Simulation summary

- Tl<sub>2</sub>MgS<sub>2</sub> (P-3m1): r2SCAN+rVV10 magnetic moment per formula unit 0.00 μB